Simulation summary

trigonal GaBBi<sub>2</sub> in P3m1 / r2SCAN meta-GGA / density of electronic states g(E) within roughly 0.4 eV on either side of the Fermi level 0.198 states/eV per atom
trigonal AlGa<sub>3</sub>N<sub>3</sub>As in P3m1 / PBEsol+D3(BJ) / density of electronic states g(E) within roughly 0.4 eV on either side of the Fermi level 0.140 states/eV per atom
antiperovskite La3InN in Pm-3m / GGA-PBEsol / density of electronic states g(E) within roughly 0.4 eV on either side of the Fermi level 0.572 states/eV per atom / arithmetic mean of the Voigt and Reuss shear moduli 45.61 GPa / E<sub>Hill</sub> 113.0 GPa / C<sub>11</sub> 142.7 GPa / C<sub>12</sub> 36.65 GPa / C<sub>44</sub> 41.24 GPa
orthorhombic Ni<sub>5</sub>Co<sub>4</sub>Fe<sub>3</sub> in Pmmm, nickel-site gallium (site 3 of 3), with 20% gallium / RPBE / density of electronic states g(E) within roughly 0.4 eV on either side of the Fermi level 0.882 states/eV per atom / spin polarization around the Fermi energy -53.95 % / total spin moment per cell 16.47 μ_B / maximum local spin moment 2.710 μ_B
rhombohedral InBP<sub>2</sub> in R3m, neutral phosphorus on the indium site, periodic cell with 28 atoms / GGA-PBEsol / density of electronic states g(E) within roughly 0.4 eV on either side of the Fermi level 0.073 states/eV per atom
orthorhombic NiTiSi / r2SCAN meta-GGA / density of electronic states g(E) within roughly 0.4 eV on either side of the Fermi level 0.463 states/eV per atom
trigonal CuNiRh in P3m1 / r2SCAN meta-GGA / density of electronic states g(E) within roughly 0.4 eV on either side of the Fermi level 0.897 states/eV per atom / spin polarization around the Fermi energy -50.39 % / maximum local spin moment 0.801 μ_B
tetragonal Rh<sub>2</sub>AlSc in P4/mmm / WC / density of electronic states g(E) within roughly 0.4 eV on either side of the Fermi level 0.225 states/eV per atom